First-principles data

With DFT-r2SCAN, we obtain for orthorhombic Pd2RhCa5 (space group Pbam) an energy above the ground-state hull of 60 meV per atom, an atomization energy per atom of 3.47 eV/atom, a total density of states (TDOS) at EF of 0.48 per eV per atom, a bare linear specific-heat coefficient γb of 9.12 mJ/(mol K²) and a volumetric mass density of 4.17 g/cm3.
With DFT-r2SCAN, we obtain for monoclinic PdRuY4 (space group C2/c) an energy above the ground-state hull of 31 meV per atom, an atomization energy per atom of 4.95 eV/atom, a total density of states (TDOS) at EF of 0.76 per eV per atom, a bare linear specific-heat coefficient γb of 10.80 mJ/(mol K²) and a volumetric mass density of 6.08 g/cm3.
Calculations on monoclinic Ru3NbTa6 (space group P21/m) with DFT-r2SCAN yield an energy above the ground-state hull of 24 meV per atom, an atomization energy per atom of 7.63 eV/atom, a total density of states (TDOS) at EF of 0.48 per eV per atom, a bare linear specific-heat coefficient γb of 11.3 mJ/(mol K²), a volumetric mass density of 14.9 g/cm3 and a formation enthalpy with spin-orbit coupling of -0.328 eV/atom.
Calculations on cubic Zn9Co4 (space group I-43m) with r2SCAN, quasi-harmonic to first order, at constant pressure, with the electrons' part, if any yield a CP (r²SCAN, T = 300 K) of 318 J/(mol K).
Calculations on SrLaON (space group R3m) with DFT-r2SCAN yield a constant-volume heat capacity at 50 K of 21.6 J/(mol K), a constant-volume heat capacity at 100 K of 52.4 J/(mol K), a constant-volume heat capacity at 200 K of 80.0 J/(mol K), a constant-volume heat capacity at 298 K of 89.6 J/(mol K), a constant-volume heat capacity at 600 K of 97.2 J/(mol K) and a constant-volume heat capacity at 1000 K of 98.8 J/(mol K).
With DFT-r2SCAN, we obtain for orthorhombic BiAl2Ca6 (space group Immm) an energy above the ground-state hull of 77 meV per atom, an atomization energy per atom of 2.82 eV/atom, a total density of states (TDOS) at EF of 0.63 per eV per atom, a bare linear specific-heat coefficient γb of 13.41 mJ/(mol K²), a volumetric mass density of 2.85 g/cm3 and a formation enthalpy with spin-orbit coupling of -0.368 eV/atom.
With DFT-r2SCAN, we obtain for tetragonal AlZn2Mn (space group P4/mmm) an energy above the ground-state hull of 0.0 meV per atom, an atomization energy per atom of 2.61 eV/atom, a total density of states (TDOS) at EF of 0.29 per eV per atom, a bare linear specific-heat coefficient γb of 2.76 mJ/(mol K²) and a volumetric mass density of 6.38 g/cm3.
Calculations on tetragonal RuMnTaZr (space group P4mm) with DFT-r2SCAN yield an energy above the ground-state hull of 96 meV per atom, an atomization energy per atom of 6.12 eV/atom, a total density of states (TDOS) at EF of 0.23 per eV per atom, a bare linear specific-heat coefficient γb of 2.16 mJ/(mol K²), a volumetric mass density of 11.29 g/cm3 and a formation enthalpy with spin-orbit coupling of -0.335 eV/atom.
Calculations on orthorhombic TeSeBr (space group Cmcm) with r2SCAN+rVV10 yield an energy above the ground-state hull of 53 meV per atom, an atomization energy per atom of 2.35 eV/atom, a total density of states (TDOS) at EF of 0.25 per eV per atom, a bare linear specific-heat coefficient γb of 1.77 mJ/(mol K²), a volumetric mass density of 5.11 g/cm3 and a formation enthalpy with spin-orbit coupling of -0.121 eV/atom.
Calculations on Mn2Pu5S12 (space group C2/m) with DFT-r2SCAN yield an energy above the ground-state hull of 18 meV per atom, an atomization energy per atom of 4.73 eV/atom, a total density of states (TDOS) at EF of 0.52 per eV per atom, a bare linear specific-heat coefficient γb of 23.4 mJ/(mol K²), a volumetric mass density of 6.55 g/cm3 and a formation enthalpy with spin-orbit coupling of -1.664 eV/atom.
Calculations on orthorhombic Co2La6Sb (space group Immm) with DFT-r2SCAN yield an energy above the ground-state hull of 127 meV per atom, an atomization energy per atom of 4.23 eV/atom, a total density of states (TDOS) at EF of 0.83 per eV per atom, a bare linear specific-heat coefficient γb of 17.55 mJ/(mol K²), a volumetric mass density of 6.70 g/cm3 and a formation enthalpy with spin-orbit coupling of -0.279 eV/atom.
With DFT-r2SCAN, we obtain for tetragonal GaPtTi2 (space group P4/mmm) an energy above the ground-state hull of 10 meV per atom, an atomization energy per atom of 5.24 eV/atom, a total density of states (TDOS) at EF of 0.60 per eV per atom, a bare linear specific-heat coefficient γb of 5.68 mJ/(mol K²), a volumetric mass density of 9.64 g/cm3 and a formation enthalpy with spin-orbit coupling of -0.771 eV/atom.